r²SCAN run on Ba5PdZn4 (space group No. 2) finished: theoretical density = 5.09 g/cc, atomisation energy per atom = 2.28 eV atom⁻¹, DOS(EF) = 0.80 per eV per atom
GGA-PBEsol run on rock-salt HfN (space group No. 225) finished: theoretical density = 14.06 g/cc, average nearest-neighbor distance = 2.248 Å, lattice parameter along the a axis = 4.497 Å, mean distance d_avg of the 6 nearest atoms from the N site = 2.248 Å [experiment: density 13.8 g/cm³, a = 4.518 Å (fcc)]
r2SCAN+rVV10 run on CsCoSe2 (space group No. 71) finished: theoretical density = 4.77 g/cc, decomposition energy (negative if stable) = 30 meV atom⁻¹, atomisation energy per atom = 3.55 eV atom⁻¹
r²SCAN run on Hf2SnC MAX phase (space group No. 194) finished: theoretical density = 11.70 g/cc, atomisation energy per atom = 6.77 eV atom⁻¹, DOS(EF) = 0.338 per eV per atom [experiment: density 11.8 g/cm³]
r2SCAN+rVV10 run on ThSe2 (space group No. 62) finished: theoretical density = 8.48 g/cc, decomposition energy (negative if stable) = -91 meV atom⁻¹, atomisation energy per atom = 5.96 eV atom⁻¹ [experiment: density 8.5 g/cm³ (orthorhombic, 298 K)]
r²SCAN run on LaRhS3 (space group Cmcm) finished: theoretical density = 5.76 g/cc, decomposition energy (negative if stable) = 61 meV atom⁻¹, atomisation energy per atom = 5.16 eV atom⁻¹
GGA-PBE run on Pu2MgB2 (space group P-3m1) finished: theoretical density = 10.80 g/cc, decomposition energy (negative if stable) = 13 meV atom⁻¹, atomisation energy per atom = 4.39 eV atom⁻¹, DOS(EF) = 1.62 per eV per atom
r2SCAN+rVV10 run on BaPdBi (space group No. 194) finished: theoretical density = 8.03 g/cc, decomposition energy (negative if stable) = 6 meV atom⁻¹, atomisation energy per atom = 3.91 eV atom⁻¹, DOS(EF) = 0.88 per eV per atom
r2SCAN+rVV10 run on RbMgPO4 (space group No. 33) finished: theoretical density = 3.13 g/cc, decomposition energy (negative if stable) = -21 meV atom⁻¹, atomisation energy per atom = 5.26 eV atom⁻¹
r²SCAN run on MgAl2 (space group No. 227) finished: theoretical density = 2.36 g/cc, decomposition energy (negative if stable) = 2 meV atom⁻¹, atomisation energy per atom = 2.97 eV atom⁻¹, DOS(EF) = 0.33 per eV per atom
r²SCAN run on MgCoNi2B2 (space group No. 180), no spin finished: theoretical density = 6.31 g/cc, atomisation energy per atom = 5.00 eV atom⁻¹, DOS(EF) = 0.175 per eV per atom
r2SCAN+rVV10 run on RaScPb (space group No. 139) finished: theoretical density = 7.26 g/cc, decomposition energy (negative if stable) = 70 meV atom⁻¹, atomisation energy per atom = 3.50 eV atom⁻¹
r2SCAN+U run on V2O3F (space group Imma) finished: theoretical density = 4.45 g/cc, decomposition energy (negative if stable) = -2 meV atom⁻¹ [experiment: V2O3F (rutile, P42/mnm): density 4.57 g/cm³ (X-ray density, X-ray cell)]
GGA-PBE run on rock-salt YSb, no spin finished: theoretical density = 5.86 g/cc, atomisation energy per atom = 4.62 eV atom⁻¹, DOS(EF) = 0.14 per eV per atom [experiment: YSb (Fm-3m): density 5.97 g/cm³ (298 K), cohesive energy 911 kJ/mol, or 4.72 eV per atom (heats of formation)]
r²SCAN run on TaW6Mo2As (space group No. 129) finished: theoretical density = 15.97 g/cc, atomisation energy per atom = 7.06 eV atom⁻¹, DOS(EF) = 0.381 per eV per atom
r2SCAN+U run on Fe3VO6 (space group No. 33) finished: theoretical density = 4.87 g/cc, decomposition energy (negative if stable) = 67 meV atom⁻¹
r²SCAN run on NaBeSi2P (space group No. 156) finished: theoretical density = 2.17 g/cc, decomposition energy (negative if stable) = 145 meV atom⁻¹, atomisation energy per atom = 3.73 eV atom⁻¹
r2SCAN+U run on CuMnFeO4 (space group No. 74) finished: theoretical density = 5.39 g/cc, decomposition energy (negative if stable) = 49 meV atom⁻¹, DOS(EF) = 0.16 per eV per atom
r²SCAN run on Ca7UP2 (space group No. 166) finished: theoretical density = 2.64 g/cc, decomposition energy (negative if stable) = 109 meV atom⁻¹, atomisation energy per atom = 3.25 eV atom⁻¹, DOS(EF) = 0.56 per eV per atom
r²SCAN run on BiPt3Se5 (space group P31m) finished: theoretical density = 9.94 g/cc, decomposition energy (negative if stable) = 9 meV atom⁻¹, atomisation energy per atom = 3.98 eV atom⁻¹, DOS(EF) = 0.22 per eV per atom
GGA-PBEsol run on NiV4S8 (space group No. 12) finished: theoretical density = 4.44 g/cc, DOS(EF) = 0.69 per eV per atom
r²SCAN run on NbP (space group No. 225) finished: theoretical density = 6.33 g/cc, atomisation energy per atom = 5.61 eV atom⁻¹, DOS(EF) = 0.698 per eV per atom [experiment: NbP (tetragonal, I41md): density 6.5 g/cm³ (298 K)]
optB86b-vdW run on ZrTeBr6 (space group No. 5) finished: theoretical density = 4.17 g/cc
r2SCAN+D3 run on BaIrN (space group No. 131) finished: theoretical density = 9.29 g/cc, decomposition energy (negative if stable) = -105 meV atom⁻¹, DOS(EF) = 0.33 per eV per atom
HSE run on CaAuSb (space group No. 216) finished: theoretical density = 7.69 g/cc
r2SCAN+U run on WMoF6 (space group No. 13) finished: theoretical density = 5.75 g/cc
r²SCAN run on CuFe2S3Br (space group Cm) finished: theoretical density = 3.94 g/cc, decomposition energy (negative if stable) = 81 meV atom⁻¹, atomisation energy per atom = 3.84 eV atom⁻¹
r2SCAN+U run on Cs4KCo2F12 (space group No. 123) finished: theoretical density = 4.22 g/cc
r2SCAN+rVV10 run on K2VF7 (space group No. 59) finished: theoretical density = 2.97 g/cc, atomisation energy per atom = 4.37 eV atom⁻¹
r²SCAN run on ZrTi6Ta (space group No. 187) finished: theoretical density = 6.41 g/cc, decomposition energy (negative if stable) = 79 meV atom⁻¹, atomisation energy per atom = 5.14 eV atom⁻¹, DOS(EF) = 1.30 per eV per atom
r²SCAN run on NaRhSe2 (space group P-3m1) finished: theoretical density = 5.77 g/cc, decomposition energy (negative if stable) = -59 meV atom⁻¹, atomisation energy per atom = 3.75 eV atom⁻¹
r²SCAN run on PbCl2-type ThS2 (space group No. 62) finished: theoretical density = 7.24 g/cc, decomposition energy (negative if stable) = 13 meV atom⁻¹, atomisation energy per atom = 6.25 eV atom⁻¹ [experiment: density 7.3 g/cm³ (pycnometry), cohesive energy 6.15 eV per atom (heats of formation)]